compound  functional  remark  work of separation W_sep [J/m²]
Fd-3m YRh2(110) on P213 FeSi(110)  r2SCAN+rVV10  this method failed a lab check: work of separation  4.00